Computed values

## NiHfTe [No. 63]
r2SCAN+rVV10 results
interband ε2 (0.5 eV): 18
interband ε2 (0.75 eV): 8.6
interband ε2 (1 eV): 6.3
interband ε2 (1.25 eV): 6.7
interband ε2 (1.5 eV): 5.7
interband ε2 (2 eV): 11

## Y₄Ni₂InSn₄ [No. 12]
r2SCAN results
interband ε2 (3 eV): 15
interband ε2 (5 eV): 8.2

## LaNi2ZnAl4 [Immm]
r2SCAN results
interband ε2 (0.5 eV): 48
interband ε2 (0.75 eV): 45
interband ε2 (1 eV): 33
interband ε2 (1.25 eV): 23
interband ε2 (1.5 eV): 19
interband ε2 (2 eV): 16

## Pt₉Ga₃B₄ [No. 190]
r2SCAN results
interband ε2 (3 eV): 14
interband ε2 (5 eV): 11

## RuIrO₄ [No. 65]
r2SCAN results
interband ε2 (0.5 eV): 55
interband ε2 (0.75 eV): 32
interband ε2 (1 eV): 20
interband ε2 (1.25 eV): 14
interband ε2 (1.5 eV): 9.8
interband ε2 (2 eV): 5.6

## NbRhAs [Pnma]
r2SCAN results
interband ε2 (0.5 eV): 47
interband ε2 (0.75 eV): 31
interband ε2 (1 eV): 26
interband ε2 (1.25 eV): 26
interband ε2 (1.5 eV): 27
interband ε2 (2 eV): 26

## MgCuSn [No. 186]
r2SCAN results
interband ε2 (3 eV): 15
interband ε2 (5 eV): 4.8

## BaCa₂Mg [No. 139]
r2SCAN results
interband ε2 (0.5 eV): 85
interband ε2 (0.75 eV): 35
interband ε2 (1 eV): 27
interband ε2 (1.25 eV): 18
interband ε2 (1.5 eV): 12
interband ε2 (2 eV): 4.9

## YMg₂Ga₆ [No. 191]
r2SCAN results
interband ε2 (3 eV): 15
interband ε2 (5 eV): 4.8

## Co5B2P [I4/mcm]
r2SCAN results
interband ε2 (0.5 eV): 51
interband ε2 (0.75 eV): 46
interband ε2 (1 eV): 43
interband ε2 (1.25 eV): 33
interband ε2 (1.5 eV): 27
interband ε2 (2 eV): 20

## LaB₆ [No. 221]
r2SCAN results
interband ε2 (3 eV): 5.3
interband ε2 (5 eV): 9.7

## BaGaSi [No. 187]
r2SCAN results
interband ε2 (0.5 eV): 0.07
interband ε2 (0.75 eV): 2.0
interband ε2 (1 eV): 15
interband ε2 (1.25 eV): 10
interband ε2 (1.5 eV): 8.5
interband ε2 (2 eV): 13

## ordered LaGa₀.₅Al₃.₅ [No. 115]
r2SCAN results
interband ε2 (0.5 eV): 60
interband ε2 (0.75 eV): 57
interband ε2 (1 eV): 55
interband ε2 (1.25 eV): 38
interband ε2 (1.5 eV): 30
interband ε2 (2 eV): 26

## Y2MgCu3Ge4 [P-4m2]
r2SCAN results
interband ε2 (0.5 eV): 38
interband ε2 (0.75 eV): 23
interband ε2 (1 eV): 21
interband ε2 (1.25 eV): 21
interband ε2 (1.5 eV): 22
interband ε2 (2 eV): 21

## ZrCo₄Ag [No. 216]
r2SCAN results
interband ε2 (0.5 eV): 60
interband ε2 (0.75 eV): 64
interband ε2 (1 eV): 59
interband ε2 (1.25 eV): 29
interband ε2 (1.5 eV): 37
interband ε2 (2 eV): 21

## Cr4AlSi [P4/mmm]
r2SCAN results
interband ε2 (3 eV): 23
interband ε2 (5 eV): 10